We ran DD-r2SCANH with spin-orbit coupling on tetragonal Ag$_2$BeSnS$_4$ (#82) and found that its offset of the lowest direct gap above the band gap computed with DD-r²SCANH is 0.00 eV.

We ran DD-r2SCANH with spin-orbit coupling on tetragonal Cs$_2$KTa(O$_2$)$_4$ (#121) and found that its offset of the lowest direct gap above the band gap computed with DD-r²SCANH is 0.10 eV.

We ran DD-r2SCANH with spin-orbit coupling on tetragonal Mg$_2$CdZn$_2$S$_5$ (#119) and found that its offset of the lowest direct gap above the band gap computed with DD-r²SCANH is 0.00 eV.

When tetragonal AgCuAl$_2$Te$_4$ (#82) is calculated with DD-r2SCANH with spin-orbit coupling, the offset of the lowest direct gap above the band gap computed with DD-r²SCANH is 0.00 eV.

We ran DD-r2SCANH with spin-orbit coupling on monoclinic InAsO$_4$ (#14) and found that its offset of the lowest direct gap above the band gap computed with DD-r²SCANH is 0.00 eV.